DFT results

r²SCAN gives tetragonal MnPt8(100) surface (I4/mmm) (terminated by 3 Pt, with 3 Pt beneath and, on the other side, MnPt2-terminated, with 3 Pt beneath) a γ_avg of 2.11 J/m² and a tensile surface stress averaged over both faces and all in-plane directions of 1.6 N/m.
r²SCAN predicts that tetragonal Ba4SrIn (P4/mmm) has a number of 5p electrons per barium atom in filled states of 6.0, a centroid of the occupied Ba 5p PDOS (E_F = 0) of -14.67 eV, a number of 5s electrons per indium atom in filled states of 1.7, a centroid of the occupied In 5s PDOS (E_F = 0) of -5.01 eV, a number of 5p electrons per indium atom in filled states of 2.9 and a centroid of the occupied In 5p PDOS (E_F = 0) of -0.99 eV.
PET-OMAD-S (machine-learned potential) gives Zr3B4 (Immm) a minimum optical phonon frequency ω_min at the Γ point (imaginary modes negative) of 175.3 cm^-1.
r²SCAN + SOC gives Rb4Au2BrCl (P2/m) a r2SCAN+SOC band gap of 3.06 eV.
r²SCAN predicts that monoclinic Bi2Mo3O12 (P21/c) has a maximum polar-mode LO frequency ω_LO of 981 cm^-1.
r²SCAN gives Y4Pd3Cu (Pmm2) an a-axis resistivity at room temperature of 21 μΩ cm, a 300 K resistivity in the b direction of 15 μΩ cm and a resistivity parallel to c at room temperature of 40 μΩ cm.
r²SCAN predicts that rhombohedral Sc2MgO (R-3m) has a D_calc of 3.13 g/cm3, an energy above the convex hull of competing phases of 60 meV per atom, a cohesive energy (E_coh) of 4.73 eV/atom and a N(E_F) of 0.63 per eV per atom.
HSE predicts that olivine-type LiMgPO4 has a calculated lowest direct bandgap of 7.64 eV.
r²SCAN gives tetragonal CuPS3 (P42/mnm) (calculated at 600 K) a median mean free path of heat-carrying phonons of 37 nm, a v_median of heat-carrying phonons of 2.2 km/s and a median relaxation time of heat-carrying phonons of 13 ps.
MS-B86bl gives orthorhombic TiAgGa (Amm2) a ΔE_f of -0.27 eV/atom.
r²SCAN with the coupling to phonons gives orthorhombic V4C2P (Cmcm) (spin-orbit: if heavy) a Sommerfeld coefficient γ (r2SCAN, SOC-corrected where applicable) of 16.12 mJ/(mol K²).
r²SCAN predicts that monoclinic Nb4Ru(110) surface (C2/m) has a workfunction of 4.03 eV.
HSE gives triclinic C20H30Cl2MnN8O4 (P-1) a calculated energy band gap of 2.36 eV.
r²SCAN gives cubic Laves phase HoIr2 a plasma frequency ω_p of 2.49 eV, an rms electron group velocity at E_F of 2.82 ×10⁵ m/s and a product of resistivity and mean free path of 25.8 ×10⁻¹⁶ Ω m².
r²SCAN predicts that ZrRuIrSn (I-4m2) has an interband imaginary permittivity ε″ at 3 eV of 25 and an interband imaginary permittivity ε″ at 5 eV of 14.
r²SCAN predicts that monoclinic K3Sr(CO3)(PO4) (P21/m) has a calculated lowest direct bandgap of 4.78 eV.
HSE gives tetragonal KTlIn2Te4 (I422) a calculated lowest direct bandgap of 2.02 eV, a calculated band gap with SOC of 1.61 eV and a calculated SOC-corrected minimum direct gap of 1.71 eV.
r²SCAN gives monoclinic Ca2SiF8 (C2/m) an electron effective mass m_n* (density of states) of 0.60 m_0, a conduction-band effective DOS at room temperature of 1.2e+19 per cm³, a CB1–CB2 separation of 1.16 eV, a hole effective mass m_h* of 8.0 m_0, a hole DOS mass m_dh of 13 m_0 and an effective density of states at the valence band edge at room temperature of 1.1e+21 per cm³.
r²SCAN predicts that monoclinic CaLa5Y6(001) surface (C2/m) (CaLa2-terminated, with 3 Y beneath) has a workfunction of 2.70 eV.
HSE predicts that tetragonal NbZn2Ga (P4/mmm) (-2.25% [100] uniaxial strain) has a minimum optical phonon frequency ω_min at the Γ point (imaginary modes negative) of 152.4 cm^-1.
r²SCAN gives tetragonal Ca8Y(001) surface (I4/mmm) a workfunction of 2.76 eV.
GW (G₀W₀@r²SCAN) predicts that tetragonal MgZnSn2Sb4 (I-4) (periodic 3/3 multilayer) has a calculated energy band gap of 0.72 eV.
r²SCAN predicts that tetragonal Y3Zn2Ga (P4/mmm) has a ΔE_f of -0.50 eV/atom.
r²SCAN with HSE06 band edges gives promethium incorporated on the tantalum sublattice in orthorhombic Ta3N5 (4c lattice site at (0, 0.2, 0.25) in reduced coordinates) a N_unpaired (excluding 4f, q = +2) of 0.00, a N_unpaired (excluding 4f, q = +1) of 1, a N_unpaired (excluding 4f, q = 0) of 0.00 and a N_unpaired (excluding 4f, q = -2) of 0.00.